Simulation summary

Crystal, Space group, Functional, Result
rhombohedral RbVS2, R-3m, GGA-PBEsol, crystal density 3.982 g/cm³; nearest-neighbor distance averaged over all atoms 2.631 Å; cell parameter a 3.638 Å; unit-cell edge length c 21.88 Å; ⟨d⟩ from the V site to its 6 NNs 2.448 Å
hexagonal Ba2AgAsS, P63/mmc, r2SCAN+rVV10, crystal density 5.51 g/cm³; formation energy with respect to competing phases 5 meV/atom; cohesive energy (E_coh) 4.29 eV atom⁻¹